First-principles data

DFT (r2SCAN) gives triclinic barium silver fluoride (BaAgF₅) (P1̄, triclinic) a mean Bader basin volume (Ag) of 13.2 Å³, a mean Bader basin volume (Ba) of 24.0 Å³ and a mean Bader basin volume (F) of 13.9 Å³.

DFT (r2SCAN) predicts that a (0 0 1) slab of orthorhombic Ti-Rh compound Ti₂Rh (Cmcm, orthorhombic) (film thickness 6.5 Å) has a mean distance to the nearest neighbour of 2.588 Å, a distance between the film's outermost nuclei of 4.553 Å and a shortest distance between two atoms of 2.526 Å.